compound  theory  remark  result
CdSiAs2(101) (I-42d) covered by SrHg(100) (Pm-3m)  r2SCAN+rVV10  this method failed a lab check: work of separation  interface separation energy 1.39 J m-2
I4/mmm NbPd3(001) on I-42d CuInS2(101)  r2SCAN+rVV10  this method failed a lab check: work of separation  interface separation energy 2.40 J m-2
P42/m PdS(001) on I4/mmm PbF4(001)  r2SCAN+rVV10  -  interface separation energy 0.91 J m-2; shortest distance across the interface 2.07 Å; interfacial dipole energy -3.13 eV
I41/amd Sn(100) on I-4 Zr3Te(101)  r2SCAN+rVV10  -  interface separation energy 2.02 J m-2; shortest distance across the interface 2.85 Å; junction contact potential 0.57 eV